[DFT-HSE06] ThCs2Br5I in I4mm, uniaxial strain ε = +0.8% along [100]: c = 11.73 Å, crystal density = 4.273 g cm⁻³, mean nearest-neighbor separation = 3.139 Å, shortest Cs–X distance (X in the first shell) = 4.097 Å, largest Cs–ligand distance in the first coordination shell = 4.171 Å, ⟨ε_⊥⟩ = -0.176 %
[r2SCAN+D3(BJ)] C2H12F6N6Ti in C2/m, under 2 GPa: c = 5.574 Å, crystal density = 2.004 g cm⁻³, mean nearest-neighbor separation = 1.242 Å, shortest F–X distance (X in the first shell) = 1.790 Å, largest F–ligand distance in the first coordination shell = 1.868 Å, volume strain ε_V = -8.404 %